CaCu10In [Pmmm] by r2SCAN => convex hull distance ΔE_hull 70 meV/atom, E_coh 3.65 eV atom⁻¹, N(EF) 0.35 per eV per atom, unrenormalised electronic heat capacity coefficient 10.0 mJ/(mol K²), mass density 7.67 g/cm³
Ti2Pd8P [Immm] by r2SCAN => convex hull distance ΔE_hull 41 meV/atom, E_coh 4.73 eV atom⁻¹, N(EF) 0.31 per eV per atom, unrenormalised electronic heat capacity coefficient 7.9 mJ/(mol K²), mass density 9.85 g/cm³
LaMnSi [P4/nmm] by r2SCAN => convex hull distance ΔE_hull 0.0 meV/atom, E_coh 4.55 eV atom⁻¹, N(EF) 0.32 per eV per atom, unrenormalised electronic heat capacity coefficient 2.28 mJ/(mol K²), mass density 5.54 g/cm³
BaAgZnGa2 [I-4m2] by r2SCAN => convex hull distance ΔE_hull 39 meV/atom, E_coh 2.76 eV atom⁻¹, N(EF) 0.53 per eV per atom, unrenormalised electronic heat capacity coefficient 6.30 mJ/(mol K²), mass density 6.59 g/cm³
Sc4Ru3Al [R-3m] by r2SCAN => convex hull distance ΔE_hull 3 meV/atom, E_coh 5.44 eV atom⁻¹, N(EF) 0.49 per eV per atom, unrenormalised electronic heat capacity coefficient 9.28 mJ/(mol K²), mass density 6.26 g/cm³
Mg6Ni16As7 [Fm-3m] by r2SCAN => convex hull distance ΔE_hull 8 meV/atom, E_coh 3.96 eV atom⁻¹, N(EF) 0.42 per eV per atom, unrenormalised electronic heat capacity coefficient 29.0 mJ/(mol K²), mass density 7.16 g/cm³
Sc4SbTe3 [Cmmm] by r2SCAN+rVV10 => convex hull distance ΔE_hull 49 meV/atom, E_coh 4.67 eV atom⁻¹, N(EF) 0.61 per eV per atom, unrenormalised electronic heat capacity coefficient 11.44 mJ/(mol K²), mass density 5.63 g/cm³, energy of formation including the spin-orbit interaction -1.268 eV atom⁻¹
MgZrAgZn [F-43m] by r2SCAN => convex hull distance ΔE_hull 77 meV/atom, E_coh 3.13 eV atom⁻¹, N(EF) 0.41 per eV per atom, unrenormalised electronic heat capacity coefficient 3.84 mJ/(mol K²), mass density 6.57 g/cm³
Zr2ZnC [Cmcm] by r2SCAN => convex hull distance ΔE_hull 11 meV/atom, E_coh 5.80 eV atom⁻¹, N(EF) 0.37 per eV per atom, unrenormalised electronic heat capacity coefficient 3.52 mJ/(mol K²), mass density 6.60 g/cm³
Ti5Fe4Pt [P4/mmm] by r2SCAN => convex hull distance ΔE_hull 42 meV/atom, E_coh 5.14 eV atom⁻¹, N(EF) 0.62 per eV per atom, unrenormalised electronic heat capacity coefficient 14.7 mJ/(mol K²), mass density 7.83 g/cm³, energy of formation including the spin-orbit interaction -0.365 eV atom⁻¹
La3PdSi2 [Pnma] by r2SCAN => convex hull distance ΔE_hull 1 meV/atom, E_coh 5.04 eV atom⁻¹, N(EF) 0.45 per eV per atom, unrenormalised electronic heat capacity coefficient 6.42 mJ/(mol K²), mass density 5.94 g/cm³
RhCuAl2 [Cmme] by r2SCAN => convex hull distance ΔE_hull 0.0 meV/atom, E_coh 4.88 eV atom⁻¹, N(EF) 0.08 per eV per atom, unrenormalised electronic heat capacity coefficient 0.76 mJ/(mol K²), mass density 6.95 g/cm³
CoNi6Cu [P4/mmm] by r2SCAN => convex hull distance ΔE_hull 25 meV/atom, E_coh 4.55 eV atom⁻¹, N(EF) 0.81 per eV per atom, unrenormalised electronic heat capacity coefficient 15.20 mJ/(mol K²), mass density 9.26 g/cm³
CaZn4 [I4/mmm] by r2SCAN => convex hull distance ΔE_hull 24 meV/atom, E_coh 1.84 eV atom⁻¹, N(EF) 0.46 per eV per atom, unrenormalised electronic heat capacity coefficient 5.40 mJ/(mol K²), mass density 5.42 g/cm³
Fe19GaN5 [P4/m] by r2SCAN => convex hull distance ΔE_hull 58 meV/atom, E_coh 4.68 eV atom⁻¹, N(EF) 0.53 per eV per atom, unrenormalised electronic heat capacity coefficient 31.0 mJ/(mol K²), mass density 7.29 g/cm³
Sc2Ru2Al [Immm] by r2SCAN => convex hull distance ΔE_hull 95 meV/atom, E_coh 5.40 eV atom⁻¹, N(EF) 0.63 per eV per atom, unrenormalised electronic heat capacity coefficient 7.40 mJ/(mol K²), mass density 6.04 g/cm³
Er3Ag3Ga8 [Immm] by r2SCAN => convex hull distance ΔE_hull 0.0 meV/atom, N(EF) 0.19 per eV per atom, unrenormalised electronic heat capacity coefficient 6.2 mJ/(mol K²), mass density 8.91 g/cm³
SrCaN [P21/m] by r2SCAN+rVV10 => convex hull distance ΔE_hull 10 meV/atom, E_coh 3.80 eV atom⁻¹, N(EF) 0.27 per eV per atom, unrenormalised electronic heat capacity coefficient 1.92 mJ/(mol K²), mass density 2.95 g/cm³
CaSc2Ga6 [Immm] by r2SCAN => convex hull distance ΔE_hull 48 meV/atom, E_coh 3.59 eV atom⁻¹, N(EF) 0.23 per eV per atom, unrenormalised electronic heat capacity coefficient 4.86 mJ/(mol K²), mass density 4.99 g/cm³
La8PtGe5 [I-4] by r2SCAN => convex hull distance ΔE_hull 29 meV/atom, E_coh 5.01 eV atom⁻¹, N(EF) 0.28 per eV per atom, unrenormalised electronic heat capacity coefficient 9.2 mJ/(mol K²), mass density 6.77 g/cm³, energy of formation including the spin-orbit interaction -0.967 eV atom⁻¹
ZnInGa2 [P21/m] by r2SCAN => convex hull distance ΔE_hull 89 meV/atom, E_coh 2.30 eV atom⁻¹, N(EF) 0.32 per eV per atom, unrenormalised electronic heat capacity coefficient 3.00 mJ/(mol K²), mass density 6.82 g/cm³
Co2Sn [Pnma] by r2SCAN => convex hull distance ΔE_hull 236 meV/atom, E_coh 4.00 eV atom⁻¹, N(EF) 0.56 per eV per atom, unrenormalised electronic heat capacity coefficient 3.93 mJ/(mol K²), mass density 9.46 g/cm³, energy of formation including the spin-orbit interaction 0.237 eV atom⁻¹
Ti4Ir2Pd3 [C2/m] by r2SCAN => convex hull distance ΔE_hull 75 meV/atom, E_coh 5.73 eV atom⁻¹, N(EF) 0.80 per eV per atom, unrenormalised electronic heat capacity coefficient 17.01 mJ/(mol K²), mass density 10.88 g/cm³, energy of formation including the spin-orbit interaction -0.696 eV atom⁻¹
YPt4Ga2Al [R-3m] by r2SCAN => convex hull distance ΔE_hull 52 meV/atom, E_coh 5.51 eV atom⁻¹, N(EF) 0.22 per eV per atom, unrenormalised electronic heat capacity coefficient 4.08 mJ/(mol K²), mass density 12.74 g/cm³, energy of formation including the spin-orbit interaction -0.966 eV atom⁻¹